Simulation summary

Formula & Symmetry & Method & Result \\
\hline
Ag7Au2 & C2/m & PET-OMat-S (machine-learned potential) & cell volume V (18 atoms) 321.2 Å³ \\
SbCNCl6 & I4, No. 79 & optB86b-vdW & cell volume V (18 atoms) 614.2 Å³ \\
Au3Nb4 & P6/mmm, No. 191 & PBEsol & cell volume V (Z = 1) 122.1 Å³ \\
WTa3C4 & P2/m, No. 10 & r2SCAN & cell volume V (Z = 1) 87.64 Å³; volume per atom 10.96 Å³ \\
Au2Ba & P6/mmm, No. 191 & PW91 & cell volume V (3 atoms) 85.61 Å³ \\
Ti2Si & Pnma, No. 62 & r2SCAN & cell volume V 190.1 Å³; number of formula units Z 4 \\
GaSc3O & Pmmm, No. 47 & vdW-DF3-opt2 & cell volume V 82.73 Å³; number of formula units Z 1 \\
CsK2InBr4 & I4/mmm & HSEsol & cell volume V (Z = 2) 616.6 Å³ \\
Ag3Pd & P-6m2, No. 187 & MACE-MPA-0 (machine-learned potential) & cell volume V 69.03 Å³; number of atoms in the cell 4 \\
Au4O5Te & I-4m2, No. 119 & r2SCAN & cell volume V (Z = 2) 316.8 Å³ \\
Zr4NiPd3Bi4 & Fmm2 & rev-vdW-DF2 & cell volume V (Z = 4) 1135 Å³; volume per atom 23.65 Å³ \\
Zr3Sc2Mg4N9 & Immm, No. 71 & r2SCAN & cell volume V (Z = 2) 407.2 Å³; volume per atom 11.31 Å³ \\
NaBaAs & P63/mmc & r2SCAN+rVV10 & cell volume V 178.6 Å³; number of atoms in the cell 6; volume per atom 29.76 Å³ \\
Sb2O3 & P21/m & r2SCAN & cell volume V 186.5 Å³; number of atoms in the cell 10 \\
Ag5Sr & F-43m, No. 216 & WC & cell volume V (24 atoms) 481.6 Å³ \\
InLuSrO4 & Pnma, No. 62 & r2SCAN+rVV10 & cell volume V 375.8 Å³; number of formula units Z 4; volume per atom 13.42 Å³ \\
Ag2Mg & Cmcm, No. 63 & r2SCAN & cell volume V (12 atoms) 212.5 Å³ \\
ordered Zr0.5Ti0.5 & P-6m2, No. 187 & r2SCAN & cell volume V 40.98 Å³; number of atoms in the cell 2 \\
Li4Bi4Se3S & Cm & PBEsol & cell volume V 614.8 Å³; number of formula units Z 2 \\
rock-salt NbC & Fm-3m & BLYP & cell volume V 93.51 Å³; number of formula units Z 4 \\
SbAl2NP2 & I-4m2 & PET-OMAD-S (machine-learned potential) & cell volume V 217.8 Å³; number of atoms in the cell 12; volume per atom 18.15 Å³ \\
InCsAs & C2/m, No. 12 & TM & cell volume V 416.4 Å³; number of formula units Z 4 \\
TiTa2C3 & Immm, No. 71 & LDA & cell volume V (12 atoms) 125.0 Å³; volume per atom 10.41 Å³ \\
L21 AlNi2Sc & - & PBE & cell volume V 222.6 Å³; number of atoms in the cell 16 \\
Zn2SrO3 & Immm, No. 71 & rigid-ion Morse (force field) & cell volume V (Z = 2) 144.9 Å³ \\
Cu2Pd6B & Fm-3m, No. 225 & MACE-MPA-0 (machine-learned potential) & cell volume V (36 atoms) 508.1 Å³ \\
RhCsSb & P4/nmm, No. 129 & optB88-vdW & cell volume V 219.1 Å³; number of atoms in the cell 6; volume per atom 36.52 Å³ \\
AlAgSe2 & P63/mmc, No. 194 & OFR2 & cell volume V 182.3 Å³; number of atoms in the cell 8; volume per atom 22.78 Å³ \\
MoNi3 & Pm-3n & PBEsol & cell volume V 93.07 Å³; number of formula units Z 2 \\
Sm2Si2O7 & P21/c, No. 14 & r2SCAN & cell volume V 528.9 Å³; number of formula units Z 4; volume per atom 12.02 Å³ \\
C5H11NO5 & Cc, No. 9 & HSE06+D3 & cell volume V (Z = 4) 709.6 Å³ \\
TaTiSi4 & Amm2, No. 38 & PBE & cell volume V 176.1 Å³; number of formula units Z 2 \\